Simulation summary

Within r²SCAN, MnInCrS4 (Imma) (at 600 K) is found to have a third- to second-order force ratio F3/F2 in percent at classical thermal displacements of 26, a percentage contribution of four-phonon processes to the scattering of heat-carrying phonons of 11 and a coherences' conductivity κC as a percentage of total lattice thermal conductivity of 7.